Formula; Symmetry; System; Functional; Result
V3WFe2; P4/mmm; -; PBEsol+DMFT; Sommerfeld constant 26.772 mJ/(mol K²)
TiPdAu; I4mm; -; PBEsol+DMFT; Sommerfeld constant 4.050 mJ/(mol K²)
Ca2Pd3AgSn4; P-4m2; -; r²SCAN; "ΔE_hull 44 meV atom⁻¹; cohesion energy 3.83 eV per atom; DOS at EF 0.42 per eV per atom; unenhanced Sommerfeld coefficient γ 9.9 mJ/(mol K²); density ρ 7.18 g cm⁻³; spin-orbit-corrected formation energy per atom -0.587 eV per atom"
LaNiHf2N4; Cmcm; -; r²SCAN; "ΔE_hull 28 meV atom⁻¹; cohesion energy 6.58 eV per atom; DOS at EF 0.23 per eV per atom; unenhanced Sommerfeld coefficient γ 4.40 mJ/(mol K²); density ρ 10.13 g cm⁻³; spin-orbit-corrected formation energy per atom -1.520 eV per atom"
Y2MgPt4Ga3; P-4m2; -; r²SCAN; "ΔE_hull 47 meV atom⁻¹; cohesion energy 5.15 eV per atom; DOS at EF 0.40 per eV per atom; unenhanced Sommerfeld coefficient γ 9.3 mJ/(mol K²); density ρ 10.67 g cm⁻³; spin-orbit-corrected formation energy per atom -1.016 eV per atom"
Mo2RuAl4B2; Pmmn; -; a learned potential, harmonic, at constant volume, without any electrons' part, on a structure that the potential relaxed and DFT didn't; harmonic heat capacity at 298 K by a learned potential 178.2 J/(mol K)
Ta5Tc3; P4/mmm; -; r²SCAN; "ΔE_hull 0.0 meV atom⁻¹; cohesion energy 7.80 eV per atom; DOS at EF 0.29 per eV per atom; unenhanced Sommerfeld coefficient γ 5.52 mJ/(mol K²); density ρ 15.11 g cm⁻³; spin-orbit-corrected formation energy per atom -0.493 eV per atom"
ordered Ba0.2Sr0.8O; C2/m; -; r²SCAN; "molar heat capacity at constant volume at 50 K 10.8 J/(mol K); molar heat capacity at constant volume at 100 K 26.6 J/(mol K); molar heat capacity at constant volume at 200 K 40.6 J/(mol K); molar heat capacity at constant volume at 298 K 45.2 J/(mol K); molar heat capacity at constant volume at 600 K 48.6 J/(mol K); molar heat capacity at constant volume at 1000 K 49.4 J/(mol K)"
Sc3Se5; C2/m; -; PET-MAD, harmonic, on a structure that the potential relaxed and DFT didn't; "upper-to-lower edge frequency ratio of the lowest phonon band gap (machine-learning potential, 1 if no gap) 1; zero-point energy from a machine-learned potential 28.7 meV atom⁻¹; MLIP vibrational entropy S_vib at 298 K 285.6 J/(mol K)"
Ta3NbC; C2/m; -; r²SCAN; "ΔE_hull 90 meV atom⁻¹; cohesion energy 7.91 eV per atom; DOS at EF 0.59 per eV per atom; unenhanced Sommerfeld coefficient γ 7.00 mJ/(mol K²); density ρ 13.77 g cm⁻³; spin-orbit-corrected formation energy per atom -0.336 eV per atom"
Mg12PdCu6; Im-3; -; r²SCAN; "ΔE_hull 91 meV atom⁻¹; cohesion energy 2.61 eV per atom; DOS at EF 0.26 per eV per atom; unenhanced Sommerfeld coefficient γ 11.6 mJ/(mol K²); density ρ 3.88 g cm⁻³"
Ta7Co; Im-3m; on the lattice of V7Co; PBEsol+DMFT; Sommerfeld constant 9.984 mJ/(mol K²)
Cu2HgSnTeS3; Cm; -; r²SCAN; "ΔE_hull 70 meV atom⁻¹; cohesion energy 3.14 eV per atom; DOS at EF 0.005 per eV per atom; unenhanced Sommerfeld coefficient γ 0.096 mJ/(mol K²); density ρ 5.95 g cm⁻³; spin-orbit-corrected formation energy per atom -0.312 eV per atom"
Ta3TiW2Pt2; I4mm; -; PBEsol+DMFT; Sommerfeld constant 14.800 mJ/(mol K²)
AgRuAu2; I-4m2; -; PBEsol+DMFT; Sommerfeld constant 32.052 mJ/(mol K²)
Mn2Ru4GaGe; R-3m; -; r²SCAN; "ΔE_hull 0.0 meV atom⁻¹; cohesion energy 5.15 eV per atom; DOS at EF 0.53 per eV per atom; unenhanced Sommerfeld coefficient γ 10.08 mJ/(mol K²); density ρ 10.28 g cm⁻³"